Q: What does DFT (PBEsol) give for Au₅Cu₂Ni₂ in Imm2, no. 44?
A: The volume of the conventional unit cell (Z = 2) is 258.2 Å³.

Task: estimate the MACE-MPA-0 (machine-learned potential) result for AsAu₂Bi in I-42d, no. 122.
Answer: volume of the conventional unit cell (16 atoms) 404.7 Å³ and volume per atom 25.29 Å³

Task: estimate the DFT (r2SCAN) result for BaBe₄P₄Sr in P4/mmm, no. 123.
Answer: volume of the conventional unit cell (10 atoms) 174.6 Å³

Q: What does DFT (r2SCAN) give for Ga₅La₂Pd₅ in Pmmm, no. 47?
A: The volume of the conventional unit cell is 220.6 Å³, the number of formula units Z is 1 and the volume per atom is 18.38 Å³.

Q: What does DFT (r2SCAN) give for PdPt2Bi2 in R-3m?
A: The volume of the conventional unit cell (hexagonal axes) is 320.6 Å³ and the number of formula units Z is 3.

Task: estimate the DFT (PBEsol) result for N₄NbTa₂Zr in P4mm, no. 99.
Answer: volume of the conventional unit cell 86.28 Å³ and number of formula units Z 1

Q: What does DFT (r2SCAN) give for Cu₃NiPd₁₂ in P4/mmm, no. 123?
A: The volume of the conventional unit cell (16 atoms) is 225.8 Å³ and the volume per atom is 14.11 Å³.

Task: estimate the DFT (PBEsol) result for NbSe₅Ta in I4mm, no. 107.
Answer: volume of the conventional unit cell 544.8 Å³ and number of atoms in the cell 14

Q: What does BLYP give for B1 lithium chloride?
A: The volume of the conventional unit cell (8 atoms) is 142.5 Å³.

Task: estimate the hybrid DFT (HSE06) result for PdSrTe in Fdd2, no. 43.
Answer: volume of the conventional unit cell 653.4 Å³ and number of atoms in the cell 24

Q: What does DFT (r2SCAN) give for AgO₃Te in R3, no. 146?
A: The volume of the conventional unit cell (hexagonal axes) is 435.0 Å³ and the number of formula units Z is 6.

Q: What does HISS+SOC give for silver in R-3m, no. 166?
A: The volume of the conventional unit cell (hexagonal axes) is 159.4 Å³ and the number of atoms in the cell is 9.

Task: estimate the DFT (r2SCAN) result for In4NSb3 in Pmm2.
Answer: volume of the conventional unit cell (Z = 1) 232.9 Å³

Q: What does r²SCAN+rVV10 give for Bi₆CaY₅ in C2/m, no. 12?
A: The volume of the conventional unit cell (Z = 2) is 757.2 Å³.

Task: estimate the r²SCAN+rVV10 result for AgCd₂S₂ScSe₂ in Cm, no. 8.
Answer: volume of the conventional unit cell 416.0 Å³, number of formula units Z 2 and volume per atom 26.00 Å³

Q: What does DFT (r2SCAN) give for AlHf₂N in R-3m, no. 166?
A: The volume of the conventional unit cell (hexagonal axes, 12 atoms) is 187.2 Å³.

Task: estimate the DFT (PBEsol) result for ordered Cd₀.₅Zn₀.₅Se in P3m1, no. 156.
Answer: volume of the conventional unit cell (4 atoms) 100.4 Å³ and volume per atom 25.10 Å³

Q: What does PET-OMat-S (machine-learned potential) give for Ge5Si3 in R3m?
A: The volume of the conventional unit cell (hexagonal axes) is 1077 Å³, the number of atoms in the cell is 48 and the volume per atom is 22.44 Å³.

Task: estimate the DFT (r2SCAN) result for AuInTe₄ in C2/m, no. 12.
Answer: volume of the conventional unit cell (Z = 2) 361.2 Å³

Q: What does HSE12 give for AgNbTa in P4/nmm, no. 129?
A: The volume of the conventional unit cell (6 atoms) is 106.0 Å³.

Q: What does DFT (r2SCAN) give for Ba8AgIn2 in C2/m?
A: The volume of the conventional unit cell (22 atoms) is 1017 Å³ and the volume per atom is 46.24 Å³.

Q: What does MACE-MPA-0 (machine-learned potential) give for Al₃AsPSb in Imm2, no. 44?
A: The volume of the conventional unit cell is 290.7 Å³ and the number of formula units Z is 2.

Task: estimate the PET-OMat-S (machine-learned potential) result for HfMn₂Pt₉ in P-3m1, no. 164.
Answer: volume of the conventional unit cell (12 atoms) 187.1 Å³

Task: estimate the DFT (r2SCAN) result for Ni₁₃Zn₃ in Amm2, no. 38.
Answer: volume of the conventional unit cell (Z = 2) 348.8 Å³

Task: estimate the DFT (r2SCAN) result for B2 MnNi in Pm-3m, no. 221.
Answer: volume of the conventional unit cell 24.92 Å³ and number of atoms in the cell 2

Task: estimate the DFT (PBE) result for Cd2Zn2PbGeO8 in Pmm2.
Answer: volume of the conventional unit cell (Z = 1) 183.7 Å³

Task: estimate the SevenNet-0 (machine-learned potential) result for ThS in Fm-3m.
Answer: volume of the conventional unit cell (8 atoms) 186.2 Å³

Q: What does N12 give for Pd₄ScZn₆Zr in I4mm, no. 107?
A: The volume of the conventional unit cell (Z = 2) is 370.5 Å³.

Task: estimate the r²SCAN+rVV10 result for BiCdSbSn in R3m, no. 160.
Answer: volume of the conventional unit cell (hexagonal axes, 12 atoms) 433.9 Å³

Q: What does DFT (r2SCAN) give for HgSe₂Te₂Zn₃ in Cm, no. 8?
A: The volume of the conventional unit cell is 434.8 Å³ and the number of formula units Z is 2.

Task: estimate the SevenNet-l3i5 (machine-learned potential) result for Cr₂HfN₅Ti₂ in R3m, no. 160.
Answer: volume of the conventional unit cell (hexagonal axes) 289.7 Å³ and number of formula units Z 3

Q: What does PET-OMAD-S (machine-learned potential) give for PdAuSn8 in C222?
A: The volume of the conventional unit cell is 482.5 Å³, the number of atoms in the cell is 20 and the volume per atom is 24.12 Å³.